| Compound | Symmetry | Case | Method | Remark | Result | expt. |
|---|---|---|---|---|---|---|
| Ba2SiS4 | Pnma | - | r2SCAN and r2SCAN+rVV10 | - | high-frequency dielectric constant 4.77; ε$_{ion}$ 9.97; index of refraction (n) 2.18; double refraction 0.057; below-gap reflectance 0.138; optical polarizability 24.1 Å³ per formula unit | - |
| RhAsSe | P2$_1$3, No. 198 | at 10 GPa | PET-OMAD-S (machine-learned potential) | - | atomic volume 16.2 Å³ per atom | - |
| C4H11ClSi | Pna21 | - | r2SCAN+rVV10 shifted to the HSE06 gap | - | long-wavelength index of refraction 1.58; high-frequency dielectric constant 2.49; refractive index at a wavelength of 589 nm 1.59; long-wavelength birefringence 0.071; birefringence at 589 nm 0.075; Abbe value 56 | - |
| LaPt2Al5 | Immm | - | r2SCAN | - | atomic volume 18.7 Å³ per atom | - |
| β-gallium sesquiselenide | - | $\mathrm{Pd_{Ga}}$ | r2SCAN, against HSE06's band edges | - | E$_C$ − E$_D$ 1.93 eV; acceptor ionisation energy (E$_A$ − E$_V$) 0.81 eV; ionisation energy of the defect's deepest level with respect to the closer band edge 0.81 eV; defect luminescence band maximum 1.07 eV; classical carrier capture barrier ΔE$_b$ 1.25 eV | - |
| La$_2$AgAu$_3$ | Imm2, No. 44 | - | r2SCAN | - | density of states at the Fermi level 0.49 per eV per atom | - |
| wurtzite BeO | P63mc | - | r2SCAN | without LO-TO splitting | highest-frequency Γ mode without LO–TO splitting 897 cm⁻¹ | highest zone-centre phonon 1097 cm⁻¹ (bromellite, Raman) |
| nickel(II) aluminate | Imma, No. 74 | - | r2SCAN+U | - | ⟨q$_{Bader}$⟩(Ni) 1.33 e; ⟨q$_{Bader}$⟩(Al) 2.58 e; ⟨q$_{Bader}$⟩(O) -1.62 e | - |
| zinc-blende gallium monoarsenide | F-43m, No. 216 | $\mathrm{Li_{i}}$–$\mathrm{Mg_{Ga}}$ center | HSE06 | - | binding energy of the complex (positive means attraction) for $\mathrm{Mg_{Ga}}^{-1}$ + $\mathrm{Li_{i}}^{+1}$ → ($\mathrm{Mg_{Ga}}$–$\mathrm{Li_{i}}$)$^{0}$ 0.36 eV | - |
| FePtSb$_6$ | C2/m, No. 12 | - | r2SCAN+SOC | - | r2SCAN+SOC band gap 0.29 eV | - |
| CsErCdSe3 | Cmcm | - | PBEsol | - | ρ 5.902 g/cm^3; ⟨d$_{NN}$⟩ 2.807 angstrom; cell length a 4.229 angstrom; unit-cell parameter b 15.79 angstrom; c-axis lattice parameter 10.94 angstrom; mean distance between the erbium site and the 6 closest atoms 2.881 angstrom | - |
| bixbyite scandium sesquioxide | - | zinc–vacancy pair moving on the scandium sublattice, q=-4 | r2SCAN | The guest and the vacancy have formal charges of one sign, so they may repel, and be kept together only by the definition | ΔE$_m$ for 3D migration 2.29 eV; highest saddle-point energy for solute jumps 1.43 eV | - |